Crystal & Symmetry & Method & N(E_F) [per eV per atom] \\
\hline
SnTa3Te6 & P6_3/mcm, hexagonal & r2SCAN+rVV10 & 0.38 \\
HfNbSi2As2 & P4mm & r2SCAN & 0.25 \\
CrAl5 & R-3c, rhombohedral & r2SCAN & 0.32 \\
Ta5Ga4 & P6_3/mcm, hexagonal & r2SCAN & 0.28 \\
Pt5Sn2 & P4/mmm, tetragonal & r2SCAN & 0.18 \\
MnPd7Au4 & P-1, triclinic & r2SCAN & 0.48 \\
Fe3CoPd4 & C2/m, monoclinic & r2SCAN & 0.43 \\
CuGe3P4 & Pmn2_1, orthorhombic & r2SCAN & 0.13 \\
Ba2Ni2Rh & R-3m, rhombohedral & r2SCAN+rVV10 & 0.51 \\
Y3Co2Ga4 & C2/m, monoclinic & r2SCAN & 0.53 \\
Au2GeTe3 & Cmc2_1, orthorhombic & r2SCAN+rVV10 & 0.045 \\
ZrGe & Cmcm, orthorhombic & r2SCAN & 0.29 \\
VFeNi2 & P4/mmm, tetragonal & r2SCAN & 0.73 \\
La3Sb2S & Fddd, orthorhombic & r2SCAN+rVV10 & 0.34 \\
Ba3Ir2Ga & P2_1/c, monoclinic & r2SCAN & 0.50 \\
Sr8Ga2Sn & C2/m, monoclinic & r2SCAN & 0.39 \\